Calculated properties

KTlNiCl6 in P-31c by r²SCAN+U+rVV10 -> volume magnetization μ_0M 0.095 T
S1 Se1 Ta1 in #164 by r²SCAN+rVV10 -> volume magnetization μ_0M 0.14 T, spin polarization at the Fermi level -42 %
Al2 Fe1 Nb6 in #189 by DFT-r2SCAN -> volume magnetization μ_0M 0.032 T, spin polarization at the Fermi level 4 %
Sc2FeRu3 in R-3m by DFT-r2SCAN -> volume magnetization μ_0M 0.26 T, spin polarization at the Fermi level -23 %
Gd3CuSnS7 in P63 by DFT-r2SCAN -> volume magnetization μ_0M 0.31 T
La7Co2Bi3 in Cmmm by r²SCAN+rVV10 -> volume magnetization μ_0M 0.027 T, spin polarization at the Fermi level -1 %
AgMn7O12 in Im-3 by r²SCAN+U -> volume magnetization μ_0M 1.53 T, spin polarization at the Fermi level 100 %
Mn5 O8 in #12 by r²SCAN+U -> volume magnetization μ_0M 0.68 T
Co1 Cr4 V5 in #123 by DFT-r2SCAN -> volume magnetization μ_0M 0.095 T, spin polarization at the Fermi level -70 %
Co5 Cu1 Zr6 in #71 by DFT-r2SCAN -> volume magnetization μ_0M 0.25 T, spin polarization at the Fermi level 49 %
K2Cr2PuS6 in C2/m by DFT-r2SCAN -> volume magnetization μ_0M 0.45 T
TaNb2VTe8 in R3m by r²SCAN+rVV10 -> volume magnetization μ_0M 0.13 T, spin polarization at the Fermi level -12 %
Hf1 Mn1 Rb1 S3 in #63 by DFT-r2SCAN -> volume magnetization μ_0M 0.33 T, spin polarization at the Fermi level -100 %
Cl6 Cu1 Rb1 Ru1 in #5 by r²SCAN+rVV10 -> volume magnetization μ_0M 0.096 T
Cu2 La5 Zn1 in #140 by DFT-r2SCAN -> volume magnetization μ_0M 0.036 T, spin polarization at the Fermi level 1 %
Fe8 Ge1 Ti3 in #160 by DFT-r2SCAN -> volume magnetization μ_0M 1.13 T, spin polarization at the Fermi level -11 %